formula & symmetry & theory & result \\
\hline
cubic AcTe & Fm-3m, cubic & GGA-PBEsol & cell volume V (8 atoms) 287.5 Å³ \\
hexagonal MoSSe & P63mc, hexagonal & PBE+D3(BJ) & unit cell volume (6 atoms) 110.5 Å³ \\